Calculated properties

Compound, Space group, Functional, Remark, Result
tetragonal Ni33O32, "P-42m, #111", r²SCAN, -, unit cell volume (65 atoms) 597.4 Å³
monoclinic HoICl2, "C2/m, #12", r2SCAN+rVV10, -, volume of the conventional unit cell 539.2 Å³; number of atoms in the cell 16
TiTaN2, R-3m, PET-OMAD-S (machine-learned potential), -, conventional cell volume (hexagonal axes) 119.0 Å³; number of atoms in the cell 12
tetragonal Lu2ScGa5O12, "I4_1/acd, #142", r²SCAN, -, cell volume V 1773 Å³; number of formula units Z 8
orthorhombic Ru2Al4Si, "Pnma, #62", r²SCAN, -, conventional cell volume 427.0 Å³; number of atoms in the cell 28
V3N, C2221, r²SCAN, -, volume of the conventional unit cell (Z = 4) 180.6 Å³; volume per atom 11.29 Å³
hexagonal NaBaAs, "P-62m, #189", r²SCAN, -, conventional cell volume 272.4 Å³; number of formula units Z 3; volume per atom 30.27 Å³
trigonal CdHgZnSe3, "P3m1, #156", Stillinger-Weber (force field), -, unit-cell volume 156.2 Å³; number of atoms in the cell 6
Sc3Pd2Sn4, P-6, HSE06, -, conventional cell volume (9 atoms) 190.7 Å³
orthorhombic ordered Si0.5Ge0.5, "Ama2, #40", r²SCAN, -, unit cell volume 341.6 Å³; number of atoms in the cell 16
Cu7Ag3, P4/mmm, r²SCAN, -, unit cell volume 132.2 Å³; number of formula units Z 1
orthorhombic gallium monoxide (GaO), "Immm, #71", PET-OMat-S (machine-learned potential), -, cell volume V (Z = 4) 112.5 Å³
orthorhombic Rh2Ni3, "Immm, #71", HSE06, doubtful: the cell isn't fully relaxed, volume of the conventional unit cell (10 atoms) 124.4 Å³; volume per atom 12.44 Å³
monoclinic CrVF5, "C2/c, #15", r2SCAN+U+rVV10, -, unit cell volume 339.6 Å³; number of atoms in the cell 28
Ru3NiSi4, Pm, PBEsol, -, volume of the conventional unit cell 103.7 Å³; number of formula units Z 1
monoclinic Cu2HgSiTeS3, "Cm, #8", PBEsol, -, conventional cell volume 332.4 Å³; number of atoms in the cell 16
CoCuAl3, P3m1, PBEsol, -, cell volume 69.19 Å³; number of formula units Z 1
tetragonal Ba2MnS4, "I4/mmm, #139", r2SCAN+rVV10, -, volume of the conventional unit cell (14 atoms) 344.1 Å³
wurtzite InP, P63mc, r2SCAN+rVV10, -, unit cell volume (4 atoms) 102.0 Å³
half-Heusler MnNiSb, -, r²SCAN, -, volume of the conventional unit cell 204.4 Å³; number of atoms in the cell 12
Co2NiGe, Fm-3m, SevenNet-l3i5 (machine-learned potential), -, volume of the conventional unit cell 185.1 Å³; number of atoms in the cell 16
tetragonal FeRh2Ga3, "P4/mmm, #123", LDA, -, volume of the conventional unit cell (Z = 1) 75.21 Å³; volume per atom 12.53 Å³
tetragonal RbMg4Bi3, "P4/mmm, #123", r2SCAN+rVV10, -, unit cell volume (Z = 1) 257.0 Å³; volume per atom 32.12 Å³
monoclinic Na5AuBrCl3, "Cm, #8", PBEsol, -, volume of the conventional unit cell 472.3 Å³; number of formula units Z 2; volume per atom 23.62 Å³
rhombohedral antimony trifluoride (SbF3), "R-3, #148", r2SCAN+D4, -, "volume of the conventional unit cell (hexagonal axes, 24 atoms) 406.3 Å³"
cubic Tm6Co6Sb17, "I-43m, #217", PBE, -, volume of the conventional unit cell (Z = 2) 1376 Å³
orthorhombic GaVS4, "Pnc2, #30", PBEsol, -, volume of the unit cell 206.3 Å³; number of atoms in the cell 12; volume per atom 17.19 Å³
tetragonal gallium phosphate (GaPO4), "I-4, #82", SevenNet-l3i5+D3(BJ) (machine-learned potential), -, unit cell volume 176.6 Å³; number of formula units Z 2
orthorhombic Ir2PdLi3, "Cmmm, #65", r²SCAN, -, cell volume V 149.3 Å³; number of atoms in the cell 12
hexagonal ordered Ni2Si0.25Ge0.75, "P-6m2, #187", r²SCAN, -, unit-cell volume (12 atoms) 135.7 Å³
orthorhombic silver sulphate, "Fddd, #70", BEEF-vdW, -, conventional cell volume (56 atoms) 837.2 Å³; volume per atom 14.95 Å³
cubic bismuth manganite (BiMnO3), "Pm-3m, #221", r2SCAN+rVV10, -, cell volume V 57.50 Å³; number of formula units Z 1